Calculations on a silicon dopant on a nitrogen site in P2N6H10S (P21/c) (Wyckoff 4e, x = 0.01, y = 0.56, z = 0.24, equilibrated with the competing phases the compound would decompose into) with r²SCAN+rVV10 with HSE06 band edges yield a formation energy with Fermi level at valence band top (charge +1) of 1.77 eV, a formation energy with Fermi level at valence band top (charge 0) of 4.67 eV and a formation energy with Fermi level at valence band top (charge -1) of 7.37 eV.
Calculations on a fluorine dopant on an oxygen site in δ-strontium metasilicate (2i site at (0.13, 0.6, 0.06), under the growth conditions most favorable for the defect) with r²SCAN with HSE06 band edges yield a formation energy with Fermi level at valence band top (charge +1) of -3.07 eV, a formation energy with Fermi level at valence band top (charge 0) of 2.72 eV and a formation energy with Fermi level at valence band top (charge -1) of 6.99 eV.
Calculations on a lithium dopant on a zinc site in Ag2Zn3F8 (C2/m) (2a site (0, 0, 0), most favorable growth conditions for the defect) with r²SCAN with HSE06 band edges (remark: further charges may be stable; Its formation energy is below zero at every Fermi level, so either the crystal takes up this defect in bulk, or a competing phase that would limit it isn't listed) yield a formation energy with Fermi level at valence band top (charge 0) of -0.72 eV and a formation energy with Fermi level at valence band top (charge -1) of 1.38 eV.
Calculations on a hydrogen interstitial defect in chalcopyrite copper gallium selenide (I-42d) (at the defect's most favorable μ limit) with r²SCAN with HSE06 band edges yield a formation energy with Fermi level at valence band top (charge +1) of 1.20 eV and a formation energy with Fermi level at valence band top (charge -1) of 3.08 eV.
Calculations on interstitial Se in Zn3Se2S (Cc) (in the growth that favours it most) with r²SCAN with HSE06 band edges yield a formation energy with Fermi level at valence band top (charge -1) of 5.92 eV.
With r²SCAN with HSE06 band edges, we obtain for a sulfur antisite on the zinc site in HgZn2S3 (Fdd2) (8a site (0, 0, 1.0), most favorable growth conditions for the defect) a formation energy with Fermi level at valence band top (charge +2) of 0.63 eV, a formation energy with Fermi level at valence band top (charge +1) of 1.09 eV, a formation energy with Fermi level at valence band top (charge 0) of 2.02 eV, a formation energy with Fermi level at valence band top (charge -1) of 3.63 eV and a formation energy with Fermi level at valence band top (charge -2) of 5.26 eV.
With r²SCAN+rVV10 with HSE06 band edges, we obtain for a missing aluminum atom in K3AlAs2 (P-1) (2i site at (0.43, 0.28, 0.08), under the growth conditions most favorable for the defect) (remark: further charges may be stable) a formation energy with Fermi level at valence band top (charge +1) of 0.62 eV, a formation energy with Fermi level at valence band top (charge 0) of 1.35 eV, a formation energy with Fermi level at valence band top (charge -1) of 1.74 eV, a formation energy with Fermi level at valence band top (charge -2) of 2.82 eV and a formation energy with Fermi level at valence band top (charge -3) of 4.07 eV.
With r²SCAN with HSE06 band edges, we obtain for an aluminum dopant on a titanium site in Ga4TiO8 (C2/m) (at the defect's most favorable μ limit) (remark: further charges may be stable) a formation energy with Fermi level at valence band top (charge -1) of 2.71 eV.